DFT results

When C8H8O2 (P21/c, no. 14) is calculated with r²SCAN+rVV10, the volume of the conventional unit cell is 653.0 Å³ and the number of atoms in the cell is 72.

When YScPb (I4/mmm) is calculated with r2SCAN, the conventional cell volume is 326.7 Å³, the number of atoms in the cell is 12 and the volume per atom is 27.23 Å³.

When Al2STe2 (Imm2, no. 44) is calculated with WC, the cell volume V is 282.8 Å³, the number of formula units Z is 2 and the volume per atom is 28.28 Å³.

We ran HSE06 on BSb (F-43m) and found that its cell volume V (Z = 4) is 142.8 Å³.

We ran r²SCAN+rVV10 on CaK2Se2 (P-3m1, no. 164) and found that its unit cell volume is 153.9 Å³ and its number of atoms in the cell is 5.

When Al9Au2Ba3Pt (P4/nmm, no. 129) is calculated with r2SCAN, the unit cell volume (30 atoms) is 681.6 Å³.

We ran PBEsol on Hg6PbTe8Zn (Pm, no. 6) and found that its unit cell volume is 558.4 Å³ and its number of atoms in the cell is 16.

We ran PBEsol on LiMgAs (P4/nmm) and found that its cell volume (6 atoms) is 103.2 Å³.

We ran r²SCAN+rVV10 on CsFe3O6Tl2 (P21, no. 4) and found that its unit cell volume (24 atoms) is 444.0 Å³.

When CdHgS2 (C2, no. 5) is calculated with PBEsol, the cell volume V is 524.9 Å³ and the number of atoms in the cell is 24.

When CuLiSe (P63/mmc, no. 194) is calculated with PBE0-1/3, the unit cell volume is 102.0 Å³ and the number of formula units Z is 2.

We ran r2SCAN on In2O3 (C2/m) and found that its volume of the unit cell (Z = 6) is 369.5 Å³.